Calculated properties

Cs₂SCl₄Br₂ (I4/mmm) by r2SCAN => volume of the conventional unit cell (18 atoms) 574.2 Å³
ThRh₂ (P6₃/mmc) by r2SCAN+SOC => volume of the conventional unit cell 113.4 Å³, number of formula units Z 2